At the r²SCAN+rVV10 level, a Ta(110) coating on orthorhombic perovskite-type SrHfO3(001) (remark: this method failed a lab check: a work of adhesion's change between two substrates) shows a work of separation of 2.17 J/m², a work of adhesion (at most twice the metal's surface energy) of 2.17 J/m² and a contact angle of 104 degrees.
According to r²SCAN+rVV10, cubic ZnSe(100) on a cubic CaS(100) substrate has a work of separation of 0.809 J/m², a shortest distance across of 2.38 Å and an interface dipole of 1.30 eV.
At the r²SCAN+rVV10 level, hexagonal K3Sb(0001) on an orthorhombic GdAlO3(110) substrate shows a work of separation of 0.84 J/m², a shortest distance across of 2.51 Å and an interface dipole of -0.81 eV.
According to r²SCAN+rVV10, monoclinic SrBi2O4(100) on a cubic CdSe(110) substrate has a work of separation of 0.393 J/m², a shortest distance across of 2.39 Å and an interface dipole of -1.78 eV.
According to r²SCAN+rVV10, I41/a CaWO4(001) on Cmc21 K2S3(010) has a work of separation of 0.458 J/m², a shortest distance across of 2.75 Å and an interface dipole of 0.317 eV.
At the r²SCAN+rVV10 level, trigonal Co2AlSi2(01-11) on a cubic GaSb(100) substrate (remark: this method failed a lab check: work of separation) shows a work of separation of 1.73 J/m².
According to r²SCAN+rVV10, Pm-3m LuMg(111) on Fm-3m Cu(111) has a work of separation of 2.72 J/m², a shortest distance across of 2.45 Å and a contact potential of -1.94 eV.
At the r²SCAN+rVV10 level, P-3m1 Ta2C(01-11) on Fm-3m Ag(110), fit 3 shows a work of separation of 2.30 J/m², a shortest distance across of 2.29 Å and a contact potential of 0.292 eV.
According to r²SCAN+rVV10, Fm-3m CaO(100) on Imm2 SrSi6N8(100) has a work of separation of 1.78 J/m², a shortest distance across of 1.76 Å and an interface dipole of -4.12 eV.
At the r²SCAN+rVV10 level, P3121 BaZnO2(10-10) on Pnma Ca3SiO(110) shows a work of separation of 2.02 J/m², a shortest distance across of 2.02 Å and an interface dipole of 0.08 eV.
At the r²SCAN+rVV10 level, cubic YMg(100) on a tetragonal ZrO2(100) substrate (remark: this method failed a lab check: work of separation) shows a work of separation of 1.81 J/m².
At the r²SCAN+rVV10 level, tetragonal CdGeAs2(110) on a tetragonal AgInS2(110) substrate shows a work of separation of 1.24 J/m², a shortest distance across of 2.30 Å and an interface dipole of -0.37 eV.